RhKSe₂ in P3̄m1, No. 164
functional: DFT-r2SCAN
unit cell volume: 92.37 Å³
number of atoms in the cell: 4

Au₃PdCsC₆N₆ in P312, No. 149
functional: DFT-PBEsol
unit cell volume (Z = 1): 349.6 Å³
volume per atom: 20.57 Å³

CoPbF₈ in Cmmm, No. 65
functional: r2SCAN+U
cell volume V (20 atoms): 265.4 Å³

BeCa₂N₂ in I4/mmm, No. 139
functional: r2SCAN+rVV10
volume of the unit cell (10 atoms): 143.3 Å³

CaPt3Ge in P4mm
functional: DFT-r2SCAN
unit cell volume (5 atoms): 92.50 Å³
volume per atom: 18.50 Å³

AuAg₃La₄Si₄ in Imm2, No. 44
functional: DFT-PBEsol
conventional cell volume (Z = 2): 544.2 Å³
volume per atom: 22.67 Å³

Mn₄La₃O₁₂ in I4/mmm, No. 139
functional: DFT-r2SCAN
volume of the conventional unit cell (Z = 2): 440.4 Å³

NiCo₂Ru₂ in P2/m, No. 10
functional: MACE-MPA-0 (machine-learned potential)
volume of the unit cell (10 atoms): 124.2 Å³

In₃Nb₅ in Cmmm, No. 65
functional: DFT-r2SCAN
cell volume V (16 atoms): 305.7 Å³

Sr2IrRhZn4 in Amm2
functional: DFT-HSE06
volume of the unit cell: 348.1 Å³
number of atoms in the cell: 16

Cu₂Pt₆Gd₂B in Amm2, No. 38
functional: DFT-r2SCAN
cell volume V: 361.0 Å³
number of atoms in the cell: 22
volume per atom: 16.41 Å³

fcc gold
functional: rev-vdW-DF2
unit cell volume (4 atoms): 70.06 Å³
volume per atom: 17.52 Å³